Na5InF8 (space group R-3m) (R-3m starting geometry) was studied in HSE06+BSE, where its binding energy of the first direct exciton equals 1.811 eV, its lowest dipole-allowed exciton energy equals 5.030 eV, its threshold energy for strong absorption (10 per micrometer) equals 4.879 eV, its optical reflectivity at a wavelength of 589 nm equals 3.018 % and its n(589 nm) equals 1.421. Within HSE06+BSE, YbCl2 (space group P-3m1) is found to have a binding energy of the first direct exciton of 0.882 eV, a lowest dipole-allowed exciton energy of 6.035 eV and a refractive index n at 589 nm with electron-hole interaction of 1.819.